r2SCAN and r2SCAN+rVV10 gives Ba2 Ga1 S5 Y1 in Cmc21 (remark: signs depend on the cell's orientation) a 23 component of the linear electro-optic tensor r of -1.84 pm/V, a 42 component of the linear electro-optic tensor r of -1.50 pm/V, a 33 component of the linear electro-optic tensor r of -1.44 pm/V, a 13 component of the linear electro-optic tensor r of 0.84 pm/V and a 51 component of the linear electro-optic tensor r of 0.58 pm/V.